DFT results

- KGe$_{2}$N$_{3}$ [Cmc2$_{1}$, no. 36]: DD-r2SCANH with spin-orbit coupling excess of the least direct gap over the band gap by DD-r2SCANH 0.00 eV
- antifluorite Mg$_{2}$Si: DD-r2SCANH excess of the least direct gap over the band gap by DD-r2SCANH 2.09 eV
- SiSe2 [P21/c]: DD-r2SCANH with spin-orbit coupling excess of the least direct gap over the band gap by DD-r2SCANH 0.16 eV
- Zn$_{2}$TaN$_{3}$ [Cmc2$_{1}$, no. 36]: DD-r2SCANH with spin-orbit coupling excess of the least direct gap over the band gap by DD-r2SCANH 0.07 eV